Formula; Symmetry; Functional; Result
CuAl(SO4)2; C2/m; r²SCANh; "calculated least direct gap 4.48 eV; density 3.14 g/cm³; energy above competing phases 39 meV/atom"
Ba3Nb2VO9; P-3m1; HSE06; calculated least direct gap 1.61 eV